DFT results

r2SCAN+SOC run on AgSc2Au (Fm-3m) finished: cell volume = 311.3 Å³, number of atoms in the cell = 16
PBE run on In6GeS (P-6m2) finished: unit-cell volume = 251.4 Å³, number of atoms in the cell = 8, volume per atom = 31.43 Å³
PET-OMAD-S (machine-learned potential) run on PdAuPb8 intermetallic (C222) finished: unit cell volume = 556.2 Å³, number of formula units Z = 2
r²SCAN run on NiAs-type PtSn finished: volume of the unit cell (4 atoms) = 81.16 Å³, volume per atom = 20.29 Å³
r²SCAN run on iridium gold sulfide (IrAuS4) (P2/m) finished: unit-cell volume = 113.7 Å³, number of atoms in the cell = 6, volume per atom = 18.94 Å³
MACE-MPA-0 (machine-learned potential) run on β-SbO2 (C2/c) finished: volume of the conventional unit cell (24 atoms) = 332.2 Å³
HSE06+D3(BJ) run on ZrPtSe2Te2 (P3m1) finished: volume of the unit cell (Z = 1) = 141.0 Å³
r²SCAN run on BaPt3Au2 intermetallic (P6/mmm) finished: unit cell volume (Z = 1) = 121.9 Å³
HSE06 run on BiMn3(IO3)(SeO3)7 (P1) finished: conventional cell volume = 570.2 Å³, number of formula units Z = 1
r2SCAN+rVV10 run on yttrium gallium iodide (YGaI) (P-3m1) finished: unit cell volume = 171.6 Å³, number of formula units Z = 2
PBEsol run on cesium potassium platinum carbide (CsKPtC2) (P3m1) finished: unit cell volume = 130.7 Å³, number of formula units Z = 1
PBEsol run on LuSbO4 (Cmmm) finished: conventional cell volume = 154.6 Å³, number of atoms in the cell = 12
r²SCAN run on Ag2HgSiTe4 (I-42m) finished: unit cell volume = 505.7 Å³, number of formula units Z = 2
r²SCAN run on CaAcMg2 intermetallic (Fm-3m) finished: volume of the unit cell (16 atoms) = 537.6 Å³
PBEsol run on Ba2TlNbO6 (Fm-3m) finished: volume of the conventional unit cell (Z = 4) = 593.2 Å³
BEEF-vdW run on Pb2ZnO2I2 (C2/m) finished: conventional cell volume = 371.2 Å³, number of atoms in the cell = 14